DFT results

Crystal	Space group	Functional	Remark	Magnetic moment per formula unit [μB]
Na3NCl6	C2/m	r²SCAN	-	0.00
SnMnRb2S4	I-42m	AM05	-	0.00
SnPtMg	F-43m	r²SCAN	-	0.00
cavoite (V3CaO7)	-	r2SCAN+U	-	0.00
LuSc2Ni4Sb3	P3m1	GGA-PBE	-	0.00
TcMoN10Cl5	Pm	r²SCAN	-	2.00
NiMnGe	P4/nmm	GGA-PBE	-	2.98
Pd12Te	R-3	GGA-PBEsol	-	0.00
Fe6ReGe6	P6/mmm	SOGGA	another spin order may be lower	11.83
La8N7F11	C2/m	r2SCANh	-	0.00
Pt2Co	I4/mmm	WC	-	2.68
AlZr2Si2	Immm	r²SCAN	-	0.00
CrVTi2BC3	Cmcm	r²SCAN	-	0.00
FeAsO4	Cmmm	r2SCAN+U	-	0.00
Rh4La2GeSb3	P-4m2	r²SCAN	-	0.73
Co9Hf2Si8	P6/mmm	r²SCAN	the magnetic order is undecided	0.50
ZrNa2F6	C2/c	r²SCAN	-	0.00
Ba2SrRuSe6	R-3	AM05	another spin order may be lower	2.12
LiEuZn3O5	R3m	r²SCAN	the magnetic order is undecided	6.0
TiFeCu2Se4	I-42m	r²SCAN	-	0.00
WTcCl7	C2/m	r2SCAN+U+rVV10	-	0.00
PdPtFe2	Pmmm	GGA-PBE	another spin order may be lower	6.58
Sr8Rh3TiO16	I-42m	r²SCAN	-	3.00
GaLi2BS4	I-4	HSE	-	0.00
SnInGd6	Fm-3m	r²SCAN	-	47.25
Nb3Mn3YGe6	P6mm	optB86b-vdW	another spin order may be lower	5.80
FeLa2KO4	P-3m1	r²SCAN	the magnetic order is undecided	3.00
Ni2TmB2C	I4/mmm	vdW-DF3-opt2	4f moments left out	0.00
MnCo2Pb	Fm-3m	r2SCAN-L	-	5.16
Li4V3O8	P1	r2SCAN+U	-	1.00
Al2CuAgTe4	I-4	HSE06+D3	-	0.00
Si2Te	Cmcm	r2SCAN+D4	-	0.00